Computed values

rhombohedral Ga₂GeTe₂ (R3m, rhombohedral), temperature: 600, bands: hse06, carriers: electrons, doping: 19; phonons at Γ and the response to a field (r2SCAN+rVV10); DC dielectric constant specified in the AMSET settings: 11.1; polar phonon effective energy ħω_eff: 24 meV